L12 Ni3Ge (space group Pm-3m) | SCAN | unit-cell volume 43.46 Å³ | number of atoms in the cell 4 | volume per atom 10.86 Å³
Cd2HgZnSTe3 (space group Amm2) | HISS | unit-cell volume 489.4 Å³ | number of formula units Z 2
AsC₂Hf₄Mg (space group P6̄m2, hexagonal) | r2SCAN | unit-cell volume (8 atoms) 136.2 Å³ | volume per atom 17.02 Å³
EuN₂O₂Si₂ (space group Cmc2₁, orthorhombic) | r2SCAN | unit-cell volume (28 atoms) 342.2 Å³
Ca₃Sc₂Ni₁₃ intermetallic (space group R3̄m, rhombohedral) | PBE | unit-cell volume (hexagonal axes, Z = 3) 763.6 Å³ | volume per atom 14.14 Å³
AlN (space group P42/mnm) | PET-MAD-S 1.6 (machine-learned potential) | unit-cell volume (8 atoms) 86.57 Å³
Ta4Nb3 (space group P6/mmm) | PBEsol | unit-cell volume (7 atoms) 126.3 Å³
Li3Sn2Cl7 (space group Cmc21) | r2SCAN | unit-cell volume (Z = 4) 1160 Å³